Computed values

r²SCAN+rVV10 gives rhombohedral manganese selenophosphate (R-3) (T = 600 K) a κ-weighted median phonon group velocity for transport along the most conductive direction of 1.9 km/s and a median lifetime of heat-carrying phonons along the direction of highest thermal conductivity of 5.6 ps.